| crystal | space group | case | method | remark | result |
|---|---|---|---|---|---|
| SiHF3 | Cmc21 | - | r2SCAN+D3(BJ) | - | volume per atom 14 Å³/atom |
| Al2RuO5 | #15 | - | r²SCAN | - | formation energy from the elements -2.5 eV/atom |
| Sr2ZnSbN | #11 | - | r2SCAN with spin–orbit coupling | The undoped crystal's own electrons and holes change the coefficient by 10 μV/K or more up to 10¹⁹ per cm³ at 900 K, and the second set's often at heavier doping and lower temperature too. Those values hang on the gap, and on giving electrons and holes the same relaxation time. r2SCAN usually makes a gap too narrow. HSE06 gives these bands a gap of 1.00 eV | undoped Seebeck coefficient at 600 K in the density-of-states scattering model 567 uV/K; undoped Seebeck coefficient at 900 K in the density-of-states scattering model 391 uV/K |
| LaAg3In2 | Cmmm | - | r²SCAN | - | partial DOS of La 5d states at E_F per eV and La atom 0.82; partial DOS of La 4f states at E_F per eV and La atom 0.11; partial DOS of Ag 4d states at E_F per eV and Ag atom 0.045; partial DOS of In 5s states at E_F per eV and In atom 0.044; partial DOS of In 5p states at E_F per eV and In atom 0.43 |
| In4Al2N5As | #156 | - | r2SCAN+SOC | - | formation energy from the elements -0.3 eV/atom |
| AgAsTeO6 | P-31c | Pm on Ag's site, in equilibrium with the phases into which the crystal would decompose | r2SCAN with HSE06 band edges | further charges may be stable | energy of defect formation with the Fermi level at the gap centre 1.17 eV |
| Cd2HgSeTe2 | #36 | - | TM | - | hole effective mass m_h* harmonically averaged over directions 0.155 m₀ |
| NaCaIrH6 | P4/nmm | - | HSE06+BSE | - | refractive index at λ = 589 nm from the Bethe–Salpeter equation 2.127 |
| Ni2FePdO6 | R3 | - | r2SCAN+U | - | mean phonon frequency 361 1/cm; Debye temperature θ_D from the average phonon frequency 693 K; largest phonon DOS gap 0 1/cm; zero-point vibrational energy 67.2 meV atom⁻¹; specific isochoric heat capacity c_v at T = 298 K 0.509 J g⁻¹ K⁻¹ |
| rhombohedral boron(11-20) on top of cubic indium oxide (110) | - | - | r2SCAN+rVV10 | - | interfacial work of separation 3.04 J/m^2; closest atomic contact across the interface 1.40 Å; interface dipole potential -0.10 eV |
| RbTl3Br8 | #12 | - | r2SCAN+rVV10 | - | electric field gradient V_zz at Rb -4.24 ×10²¹ V/m²; EFG asymmetry parameter η at the Rb site 0.35; absolute value of the nuclear quadrupole coupling constant of rubidium 13.7 MHz; position of the highest-frequency peak in the rubidium NQR spectrum 6.98 MHz |
| Sr2AcBiO6 | P21/c | - | r²SCAN | - | m_e* 0.66 m₀ |
| interface of β-(AlxIn1−x)2O3 (x = 0.75) with β-AlGaO3, pseudomorphic on β-Ga2O3(−201) | - | - | a dielectric-dependent hybrid with spin–orbit coupling | this method failed a lab check: barrier for holes | valence-band offset (first layer minus the second layer) 0.129 eV |
| CdIn4P4S | #160 | - | r2SCAN+rVV10 | - | formation energy from the elements -0.4 eV/atom |
| Cu8Au2Ge | #12 | - | r²SCAN | - | density of states at the Fermi level 0.31 per eV per atom |
| BiMn2O2(PO4) | #62 | - | r2SCAN+U | - | r.m.s. amplitude of vibration of phosphorus parallel to the a axis at 298 K 0.087 Å; rms vibrational amplitude of P in the b direction at 298 K 0.076 Å; P c-axis RMS displacement at 298 K 0.080 Å; r.m.s. amplitude of vibration of oxygen parallel to the a axis at 298 K 0.124 Å; rms vibrational amplitude of O in the b direction at 298 K 0.114 Å; O c-axis RMS displacement at 298 K 0.103 Å |
| MnTi2GeO6 | R3 | - | r2SCAN+U and HSE06 | - | highest longitudinal piezoelectric constant e 2.14 C/m2; maximum d_33 over all directions 23.7 pC/N; largest piezoelectric shear constant d 46.9 pC/N; absolute value of the hydrostatic piezoelectric modulus d_h 2.5 pC/N; largest longitudinal open-circuit electric field per unit uniaxial stress 64.8 mV m/N; largest electromechanical coupling k_t² 6.6 % |
| half-Heusler TiRhSb | - | T/K = 300 | r²SCAN | - | ω at 50% κ_ph accumulation 70 1/cm; ω at 90% κ_ph accumulation 134 1/cm |
| InAsS3 | #36 | In_As | HSE | further charges may be stable | (0/-2) charge transition level above the VBM 1.09 eV; (0/-2) charge transition level below the CBM 0.41 eV |
| PdPt3Ag2Ga2 | #107 | - | r²SCAN | - | formation energy from the elements -0.4 eV/atom |
| Cu4OF6 | #1 | - | r²SCAN | - | nearest-neighbour bond length d(Cu–F) 1.89 Å; nearest-neighbour bond length d(Cu–O) 1.91 Å |
| MoSi2-type Ti2Zn | - | - | r²SCAN | - | formation energy from the elements -0.2 eV/atom |
| Mg2RuZn6 | #12 | - | r²SCAN | - | density of states at the Fermi level 0.28 per eV per atom |
| CsK2LaI6 | #146 | - | r2SCAN+rVV10 | - | average Cs Bader charge 0.84 e; average K Bader charge 0.83 e; average La Bader charge 1.91 e; average I Bader charge -0.73 e |
| indium monosulfide | #160 | T/K = 300 | r2SCAN+rVV10 | - | median mean free path of heat carriers 77 nm; median group velocity of heat-carrying phonons 1.8 km/s; median relaxation time of heat-carrying phonons 39 ps |
| CaCu2O4 | #88 | - | r2SCAN+rVV10 | - | magnetization M 0.0 μB/atom |
| Hf4NbC5 | #166 | - | the RPA on the bulk modulus (on r2SCAN's orbitals) | - | B_RPA 264 GPa |
| Sr3V2O3S4 | P63 | - | r²SCAN | - | nearest-neighbour bond length d(V–O) 1.69 Å; nearest-neighbour bond length d(V–S) 2.22 Å; nearest-neighbour bond length d(Sr–O) 2.52 Å |
| C14H14O2 | #2 | - | r²SCAN | - | bandgap (r2SCAN, SOC not included) 3.99 eV |
| Ga2Se5 | #87 | - | r2SCAN+rVV10 | - | formation energy from the elements -0.5 eV/atom |
| C4H8F4O2Te | #15 | - | r2SCAN+rVV10 | - | valence-band separation E_v1 − E_v2 0.53 eV |
| HfCr3Ge2 | #194 | - | r²SCAN | - | magnetic moment at the Hf site -0.13 μB; magnetic moment at the Ge site -0.06 μB |